Computed values

[DFT (r2SCAN)] WSb2O6 (space group P21, No. 4): electron density of states mass = 3.0 m_e, effective density of conduction states at 300 K = 1.3e+20 per cm³, distance to the next conduction band = 0.68 eV, hole mass = 1.4 m_e, hole density of states mass = 2.4 m_e, effective density of valence states at 300 K = 9.3e+19 per cm³
[DFT (r2SCAN)] IrLu2Ba3O9 (space group P-3m1, No. 164): electron density of states mass = 5.6 m_e, effective density of conduction states at 300 K = 3.3e+20 per cm³, distance to the next conduction band of its spin = 0.07 eV, hole mass = 3.1 m_e, hole density of states mass = 7.1 m_e, effective density of valence states at 300 K = 4.8e+20 per cm³
[r2SCAN+rVV10] PuTl2RbI6 (space group R3, No. 146): electron density of states mass = 18 m_e, effective density of conduction states at 300 K = 2e+21 per cm³, distance to the next conduction band of its spin = 0.00 eV, distance to the conduction bottom of the other spin = 1.70 eV, hole density of states mass = 17 m_e, effective density of valence states at 300 K = 1.7e+21 per cm³
[r2SCAN+rVV10] Er2Tl3SbS6 (space group C2/m, No. 12): electron density of states mass = 0.37 m_e, effective density of conduction states at 300 K = 5.6e+18 per cm³, distance to the next conduction band = 1.05 eV, hole mass = 0.51 m_e, hole density of states mass = 0.52 m_e, effective density of valence states at 300 K = 9.4e+18 per cm³
[r2SCAN+rVV10] Pu4PCl5 (space group C2/m, No. 12): electron density of states mass = 9.0 m_e, effective density of conduction states at 300 K = 6.8e+20 per cm³, distance to the next conduction band of its spin = 0.00 eV, hole mass = 2.5 m_e, hole density of states mass = 4.2 m_e, effective density of valence states at 300 K = 2.2e+20 per cm³
[r2SCAN+rVV10] CaCs2Br4 (space group I4/mmm, No. 139): electron density of states mass = 0.39 m_e, effective density of conduction states at 300 K = 6e+18 per cm³, distance to the next conduction band = 0.16 eV, hole mass = 5.5 m_e, hole density of states mass = 6.7 m_e, effective density of valence states at 300 K = 4.3e+20 per cm³
[r2SCAN+rVV10] Li2MgSe2O6 (space group P-3, No. 147): electron density of states mass = 2.2 m_e, effective density of conduction states at 300 K = 8.4e+19 per cm³, distance to the next conduction band = 0.83 eV, hole mass = 3.0 m_e, hole density of states mass = 2.8 m_e, effective density of valence states at 300 K = 1.2e+20 per cm³
[DFT (r2SCAN)] RuNa2Cl6 (space group P21/c, No. 14): electron density of states mass = 19 m_e, effective density of conduction states at 300 K = 2e+21 per cm³, distance to the next conduction band of its spin = 0.00 eV, hole mass = 9.2 m_e, hole density of states mass = 9.0 m_e, effective density of valence states at 300 K = 6.8e+20 per cm³
[r2SCAN+rVV10] C7H11NO7 (space group P21, No. 4): electron density of states mass = 27 m_e, effective density of conduction states at 300 K = 3.5e+21 per cm³, distance to the next conduction band = 0.00 eV, hole mass = 13 m_e, hole density of states mass = 9.2 m_e, effective density of valence states at 300 K = 7e+20 per cm³
[r2SCAN+rVV10] K3HoBi2Se6 (space group C2/m): electron density of states mass = 0.91 m_e, effective density of conduction states at 300 K = 2.2e+19 per cm³, distance to the next conduction band = 0.86 eV, hole mass = 0.85 m_e, hole density of states mass = 5.6 m_e, effective density of valence states at 300 K = 3.3e+20 per cm³
[r2SCAN+U] VSO4F (space group P-1, No. 2): electron density of states mass = 3.8 m_e, effective density of conduction states at 300 K = 1.8e+20 per cm³, distance to the next conduction band of its spin = 0.20 eV, distance to the conduction bottom of the other spin = 1.27 eV, hole mass = 3.5 m_e, hole density of states mass = 2.5 m_e
[DFT (r2SCAN)] UCuLiS4 (space group Imm2, No. 44): electron density of states mass = 5.8 m_e, effective density of conduction states at 300 K = 3.5e+20 per cm³, distance to the next conduction band of its spin = 0.09 eV, hole mass = 1.5 m_e, hole density of states mass = 1.9 m_e, effective density of valence states at 300 K = 6.4e+19 per cm³
[DFT (r2SCAN)] RuPdAg2F8 (space group P-1, No. 2): electron density of states mass = 27 m_e, effective density of conduction states at 300 K = 3.5e+21 per cm³, distance to the next conduction band of its spin = 0.19 eV, hole mass = 9.8 m_e, hole density of states mass = 13 m_e, effective density of valence states at 300 K = 1.1e+21 per cm³
[r2SCAN+rVV10] C14H10CdN6Zn (space group Cccm, No. 66): electron density of states mass = 5.8 m_e, effective density of conduction states at 300 K = 3.5e+20 per cm³, distance to the next conduction band = 0.00 eV, hole mass = 5.8 m_e, hole density of states mass = 3.7 m_e, effective density of valence states at 300 K = 1.8e+20 per cm³
[r2SCAN+rVV10] PuK2RbBr6 (space group P21/c, No. 14): electron density of states mass = 24 m_e, effective density of conduction states at 300 K = 2.9e+21 per cm³, distance to the next conduction band of its spin = 0.00 eV, distance to the conduction bottom of the other spin = 1.66 eV, hole density of states mass = 22 m_e, effective density of valence states at 300 K = 2.6e+21 per cm³
[r2SCAN+U] CrMgK2F6 (space group I4/mmm, No. 139): electron density of states mass = 5.0 m_e, effective density of conduction states at 300 K = 2.8e+20 per cm³, distance to the next conduction band of its spin = 2.25 eV, distance to the conduction bottom of the other spin = 0.90 eV, hole mass = 22 m_e, hole density of states mass = 16 m_e
[r2SCAN+U+rVV10] FeTlBr4 (space group I41/amd, No. 141): electron density of states mass = 5.3 m_e, effective density of conduction states at 300 K = 3.1e+20 per cm³, distance to the next conduction band of its spin = 0.00 eV, hole mass = 3.6 m_e, hole density of states mass = 8.3 m_e, effective density of valence states at 300 K = 6e+20 per cm³
[DFT (r2SCAN)] AuCe3S6 (space group Cmc21, No. 36): electron density of states mass = 20 m_e, effective density of conduction states at 300 K = 2.3e+21 per cm³, distance to the next conduction band of its spin = 0.11 eV, hole density of states mass = 18 m_e, effective density of valence states at 300 K = 2e+21 per cm³, distance to the next valence band of its spin = 0.36 eV
[DFT (r2SCAN)] Sr2CuO2Se (space group P4/mmm): electron density of states mass = 2.0 m_e, effective density of conduction states at 300 K = 6.9e+19 per cm³, distance to the next conduction band of its spin = 3.51 eV, hole mass = 0.94 m_e, hole density of states mass = 7.9 m_e, effective density of valence states at 300 K = 5.6e+20 per cm³
[DFT (r2SCAN)] AuIrS2 (space group C2/c): electron density of states mass = 0.63 m_e, effective density of conduction states at 300 K = 1.2e+19 per cm³, distance to the next conduction band = 0.81 eV, hole mass = 0.61 m_e, hole density of states mass = 1.7 m_e, effective density of valence states at 300 K = 5.4e+19 per cm³
[DFT (r2SCAN)] SnCuYSeS2 (space group Cmcm, No. 63): electron density of states mass = 1.8 m_e, effective density of conduction states at 300 K = 5.9e+19 per cm³, distance to the next conduction band = 0.20 eV, hole mass = 1.3 m_e, hole density of states mass = 2.7 m_e, effective density of valence states at 300 K = 1.1e+20 per cm³
[DFT (r2SCAN)] WSr2O5 (space group Cmcm, No. 63): electron density of states mass = 3.2 m_e, effective density of conduction states at 300 K = 1.4e+20 per cm³, distance to the next conduction band = 0.00 eV, hole mass = 7.5 m_e, hole density of states mass = 13 m_e, effective density of valence states at 300 K = 1.1e+21 per cm³
[r2SCAN+rVV10] MgBiRbTe3 (space group P21/m, No. 11): electron density of states mass = 0.49 m_e, effective density of conduction states at 300 K = 8.6e+18 per cm³, distance to the next conduction band = 0.33 eV, hole mass = 0.77 m_e, hole density of states mass = 2.3 m_e, effective density of valence states at 300 K = 8.5e+19 per cm³
[DFT (r2SCAN)] Pb6B10O21 (space group P-1): electron density of states mass = 2.3 m_e, effective density of conduction states at 300 K = 8.9e+19 per cm³, distance to the next conduction band = 0.52 eV, hole mass = 1.6 m_e, hole density of states mass = 2.1 m_e, effective density of valence states at 300 K = 7.7e+19 per cm³
[DFT (r2SCAN)] K2Pt(H2O2)(CN)4 (space group C2/c, No. 15): electron density of states mass = 1.6 m_e, effective density of conduction states at 300 K = 4.9e+19 per cm³, distance to the next conduction band = 2.31 eV, hole mass = 0.53 m_e, hole density of states mass = 4.3 m_e, effective density of valence states at 300 K = 2.3e+20 per cm³
[DFT (r2SCAN)] ZnRa2N2 (space group I4/mmm, No. 139): electron density of states mass = 0.72 m_e, effective density of conduction states at 300 K = 1.5e+19 per cm³, distance to the next conduction band = 0.72 eV, hole mass = 0.83 m_e, hole density of states mass = 2.1 m_e, effective density of valence states at 300 K = 7.5e+19 per cm³
[DFT (r2SCAN)] AgSnF5 (space group C2/c): electron density of states mass = 0.53 m_e, effective density of conduction states at 300 K = 9.7e+18 per cm³, distance to the next conduction band = 2.71 eV, hole mass = 14 m_e, hole density of states mass = 16 m_e, effective density of valence states at 300 K = 1.5e+21 per cm³
[r2SCAN+rVV10] tellurobismuthite (bismuth telluride): electron density of states mass = 0.19 m_e, effective density of conduction states at 300 K = 2.1e+18 per cm³, distance to the next conduction band = 0.27 eV, hole mass = 0.26 m_e, hole density of states mass = 0.30 m_e, effective density of valence states at 300 K = 4.2e+18 per cm³; vs experiment: hole mass 0.21 m_e (300 K)
[r2SCAN+U] Cr2Sr2KF11 (space group I4/mmm, No. 139): electron density of states mass = 4.0 m_e, effective density of conduction states at 300 K = 2e+20 per cm³, distance to the next conduction band of its spin = 0.10 eV, hole mass = 18 m_e, hole density of states mass = 14 m_e, effective density of valence states at 300 K = 1.3e+21 per cm³
[DFT (r2SCAN)] UCd2O5 (space group C2/c, No. 15): electron density of states mass = 30 m_e, effective density of conduction states at 300 K = 4.1e+21 per cm³, distance to the next conduction band = 0.00 eV, hole mass = 2.9 m_e, hole density of states mass = 5.2 m_e, effective density of valence states at 300 K = 3e+20 per cm³
[DFT (r2SCAN)] lithium aluminum selenide (space group Pna21, No. 33): electron density of states mass = 0.30 m_e, effective density of conduction states at 300 K = 4.1e+18 per cm³, distance to the next conduction band = 0.50 eV, hole mass = 1.3 m_e, hole density of states mass = 1.6 m_e, effective density of valence states at 300 K = 5.3e+19 per cm³
[r2SCAN+rVV10] GeS2F12 (space group Pnnm, No. 58): electron density of states mass = 6.5 m_e, effective density of conduction states at 300 K = 4.1e+20 per cm³, distance to the next conduction band = 0.00 eV, hole mass = 3.5 m_e, hole density of states mass = 6.1 m_e, effective density of valence states at 300 K = 3.8e+20 per cm³